Calculated properties

Formula; Space group; Theory; Volume of the conventional unit cell [Å³]; Number of atoms in the cell; Volume per atom [Å³]
trigonal TiSnPtSe₆; P3m1, No. 156; r2SCAN+D3(BJ); 209.3; 9; 23.26